DFT results

r²SCAN+rVV10 predicts that cubic CuI(110) on top of InGaAs₂(100) [zincblende (110)] has a work of separation of 0.91 J/m², a shortest interatomic distance across the interface of 2.31 Å and a potential energy step across the interfacial dipole layer of 0.01 eV.

r²SCAN+rVV10 predicts that Fe₃Al₂Si₃(001) on top of Bi₂Te₃(0001) has a work of separation of 1.23 J/m² and a shortest interatomic distance across the interface of 2.48 Å.